Computed values

[r²SCAN+rVV10] Na₂Mn₂OSe₂ (space group I4/mmm, No. 139): formation energy = -1.4 eV per atom
[hybrid DFT (HSE06)] BaZnB2O5 (space group C2): calculated least direct gap = 6.01 eV
[DFT-PBEsol] yttrium nickel borocarbide (YNi₂B₂C) (space group I4/mmm, No. 139): lattice constant a = 3.502 Å, lattice constant c = 10.32 Å, density = 6.292 g/cm³, mean distance to the nearest neighbour = 1.847 Å, shortest distance from C to its first shell of neighbours = 1.493 Å, longest distance from C to its first shell of neighbours = 1.493 Å; vs expt.: a = 3.533 Å (298 K)
[r²SCAN+rVV10, Reuss's bound at 300 K] zirconium monogermanide (ZrGe) (space group Fm3̄m, No. 225): Reuss bulk modulus at 300 K by r2SCAN = 115 GPa
[r²SCAN, of the electrons alone, at long wavelengths] CsScF₄ (space group P4/mmm, No. 123): refractive index = 1.495, birefringence = 0.011
[hybrid DFT (HSE06)] BaSrCu2 (space group P63mc): calculated band gap = 0.0 eV
[DFT (r2SCAN)] zinc titanium nitride (ZnTiN₂) (space group I4̄2d, No. 122), temperature: 300: lattice thermal conductivity in its best direction at 300 K by the Boltzmann equation in r2SCAN = 30.09 W/(m K), lattice thermal conductivity in its worst direction at 300 K by the Boltzmann equation in r2SCAN = 26.65 W/(m K), ratio of the best direction's lattice thermal conductivity to the worst's at 300 K by the Boltzmann equation in r2SCAN = 1.13, mean lattice thermal conductivity with one isotope of each element at 300 K by the Boltzmann equation in r2SCAN = 28.89 W/(m K), mean width of the phonons, as a share of their frequency, at 300 K by the Boltzmann equation in r2SCAN = 1.1 %, free path beyond which half of the heat is carried at 300 K by the Boltzmann equation in r2SCAN = 162.9 nm
[DFT (r2SCAN)] LiBO2 (space group I-42d): electronic permittivity by r2SCAN = 2.81